Computed values

* ScZr4TiPb4 [P4/m]: vdW-DF3-opt2 unit-cell volume 232.3 Å³, number of formula units Z 1, volume per atom 23.23 Å³
* AsB4P2Sb [Cm, No. 8]: PBEsol unit cell volume (Z = 2) 216.3 Å³
* Co5MoTi6 [Cmmm, No. 65]: r2SCAN+rVV10 unit cell volume 316.3 Å³, number of formula units Z 2
* Ca3NSb [Pm-3m, No. 221]: RPBE cell volume V (Z = 1) 119.4 Å³, volume per atom 23.88 Å³
* CoPd5 [R32, No. 155]: PBEsol unit cell volume (hexagonal axes) 253.0 Å³, number of formula units Z 3
* Cu2Sb [P4/nmm]: PET-OMat-S (machine-learned potential) volume of the conventional unit cell (Z = 2) 98.78 Å³
* 3R-tungsten disulfide [R3m, No. 160]: rVV10 cell volume V (hexagonal axes) 167.1 Å³, number of atoms in the cell 9
* TaNb2W2Mo [Cmmm]: LDA unit cell volume 192.1 Å³, number of formula units Z 2
* AsGa2P [P3m1, No. 156]: PBE+D3(BJ) volume of the conventional unit cell 87.47 Å³, number of formula units Z 1
* LuNbO4 [P-4m2]: r2SCAN+D3(BJ)-ATM volume of the unit cell 66.69 Å³, number of formula units Z 1, volume per atom 11.11 Å³
* YMnAl2 [Cmcm]: r2SCAN unit cell volume 309.6 Å³, number of atoms in the cell 16, volume per atom 19.35 Å³
* GeSi2 [P3m1]: GFN1-xTB (tight binding) conventional cell volume 136.3 Å³, number of atoms in the cell 6
* Cu6MoNb [P-6m2, No. 187]: PET-MAD-S 1.6 (machine-learned potential) cell volume V 103.5 Å³, number of atoms in the cell 8
* SnO2 [C2/c]: rigid-ion Morse (force field) cell volume V (24 atoms) 402.6 Å³
* BiBrSr2 [R-3m, No. 166]: r2SCAN+D3(BJ)-ATM cell volume V (hexagonal axes, 12 atoms) 446.2 Å³, volume per atom 37.19 Å³
* Ba2Sn [Pnma, No. 62]: r2SCAN volume of the unit cell 532.9 Å³, number of formula units Z 4
* CdS3SeZn3 [Cm, No. 8]: PBE volume of the unit cell 358.6 Å³, number of atoms in the cell 16, volume per atom 22.41 Å³
* SSbYZn [R-3m, No. 166]: PET-OMAD-S+D3(BJ) (machine-learned potential) unit cell volume (hexagonal axes, 24 atoms) 546.6 Å³
* MgHg3Te4 [P-43m]: SCAN+rVV10 unit-cell volume 269.6 Å³, number of atoms in the cell 8, volume per atom 33.70 Å³
* AlLiO8W2 [P-3m1, No. 164]: MACE-MPA-0 (machine-learned potential) unit-cell volume (12 atoms) 168.3 Å³
* AuLa2Pt4Sb3 [P-4m2, No. 115]: r2SCAN cell volume V (Z = 1) 224.5 Å³
* N3Sc2Ti [Cmmm, No. 65]: r2SCAN+SOC cell volume 255.7 Å³, number of atoms in the cell 24, volume per atom 10.65 Å³
* BaSrZr2O6 [Imm2]: MACE-MPA-0+D3(BJ) (machine-learned potential) volume of the conventional unit cell 293.2 Å³, number of formula units Z 2, volume per atom 14.66 Å³
* Nb3V4 [R-3m, No. 166]: MACE-MPA-0 (machine-learned potential) (remark: doubtful: it relaxed to a cell whose proportions differ from the given one's by over 8%) conventional cell volume (hexagonal axes) 328.3 Å³, number of atoms in the cell 21, volume per atom 15.63 Å³
* CdCuO8W2 [P2, No. 3]: PBE conventional cell volume 148.1 Å³, number of atoms in the cell 12, volume per atom 12.34 Å³
* CuScSi2 [Cmcm, No. 63]: r2SCAN unit cell volume (Z = 4) 245.4 Å³
* ZrSeTe [P3m1]: r2SCAN+rVV10 unit cell volume 85.41 Å³, number of formula units Z 1
* Magnéli phase V5O9 [P-1]: r2SCANh volume of the unit cell 281.7 Å³, number of formula units Z 2
* AlCuScZn [F-43m, No. 216]: r2SCAN unit cell volume 243.8 Å³, number of formula units Z 4
* Cu2La4N [I4/mmm, No. 139]: r2SCAN unit cell volume 366.5 Å³, number of atoms in the cell 14
* V2MoO6 [P42/mnm]: PBEsol unit cell volume (18 atoms) 178.9 Å³
* Ho12Si5S28 [P1]: HSE06 unit cell volume (45 atoms) 931.1 Å³